First-principles data

Compound	Method	Strongest infrared line [cm-1]	Strongest infrared line's intensity [km/mol]	Total infrared intensity [km/mol]	Highest polar longitudinal frequency [cm-1]
orthorhombic copper(II) tantalate	r2SCAN and HSE06	450	1116	15906	941